Computed values

Within DFT-PBEsol, O4TaV (F222) (remark: not the ground state) is found to have a total magnetic moment per formula unit of 0.00 μB.
Bi2Mg2O9Ti2 (Pbam) was studied in DFT-r2SCAN, where its total spin moment per formula unit equals 0.00 μB.
In2IrLi (Fm-3m) was studied in r²SCAN+rVV10, where its total magnetic moment equals 0.00 μB/formula unit.
Within DFT-PBE, SrZn2Sb2 (P-3m1) is found to have a total spin moment of 0.00 μB per formula unit.
Within PBEsol+SOC, Mn3NPt (P-4m2) is found to have a total spin moment of 0.00 μB/formula unit.
Within DFT-r2SCAN, CsHf2Zr3N6 (P-3m1) is found to have a magnetic moment of 0.00 μB/formula unit.
Within PBE+U, Co2CrInO5 (P63/mmc) is found to have a total magnetic moment per formula unit of 0.00 μB.
Within DFT-r2SCAN, Mn3Si (trimanganese silicide) (Fm-3m) is found to have a net magnetic moment per formula unit of 3.00 μB.
Mo6Se8Sn (R-3) was studied in DFT-r2SCAN, where its magnetic moment equals 0.00 μB per formula unit.
Within DFT-r2SCAN, HfVO4 (Cmmm) is found to have a total magnetic moment per formula unit of 0.00 μB.
Within r²SCAN+rVV10, NaCl-type thorium nitride is found to have a total spin moment per formula unit of 0.00 μB.
Within r²SCAN+U, CaMnO24Sr7Ti7 (R3m) is found to have a total spin moment of 0.00 μB/formula unit.
CoPt8 (I4/mmm) was studied in DFT-r2SCAN, where its net magnetic moment equals 4.32 μB per formula unit.
Within DFT (LDA), Fe3Ni3Si2 (Pmmm) (remark: other calculations of this phase find no net moment) is found to have a total magnetic moment per formula unit of 6.18 μB.
Within WC, BaMn2Pb2 (I4/mmm) is found to have a total spin moment of 0.00 μB/formula unit.
NaOH (caustic soda) (Pna21) was studied in DFT-PBE, where its net magnetic moment equals 0.00 μB per formula unit.